Q: What does r²SCAN give for D019 MoRh3 (P63/mmc)?
A: The conventional cell volume is 112.0 Å³ and the number of formula units Z is 2.

Q: What does r2SCAN+D3(BJ)+SOC give for Hf2PdPt3 (P4mm)?
A: The conventional cell volume is 100.7 Å³ and the number of formula units Z is 1.

Task: estimate the r²SCAN result for Pd3Ag2O9 (Cmmm).
Answer: conventional cell volume (56 atoms) 682.1 Å³

Q: What does MACE-MPA-0 (machine-learned potential) give for InTi8 (I4/mmm)?
A: The conventional cell volume is 319.5 Å³ and the number of formula units Z is 2.

Q: What does r²SCAN give for Re3CrB2 (Cmmm)?
A: The conventional cell volume is 266.6 Å³, the number of formula units Z is 4 and the volume per atom is 11.11 Å³.

Task: estimate the OFR2 result for Co2NbTaGe2 (P-4m2).
Answer: conventional cell volume (6 atoms) 89.97 Å³ and volume per atom 15.00 Å³

Q: What does vdW-DF-cx give for Pb3Pt2Se2Te3 (R3m)?
A: The conventional cell volume (hexagonal axes, Z = 3) is 778.8 Å³ and the volume per atom is 25.96 Å³.

Task: estimate the GGA-PBEsol result for tetracobalt nitride (Pm-3m).
Answer: conventional cell volume (Z = 1) 49.40 Å³ and volume per atom 9.881 Å³

Task: estimate the r2SCAN+U result for HfTiF6 (Fm-3m).
Answer: conventional cell volume 561.6 Å³ and number of atoms in the cell 32

Task: estimate the GGA-PBEsol result for double perovskite Ba2MgWO6 (Fm-3m).
Answer: conventional cell volume (Z = 4) 525.6 Å³

Q: What does r²SCAN give for ReCo5 (Pmmn)?
A: The conventional cell volume (12 atoms) is 133.4 Å³.

Task: estimate the HSE result for V5Pd (Cmmm).
Answer: conventional cell volume 159.0 Å³ and number of atoms in the cell 12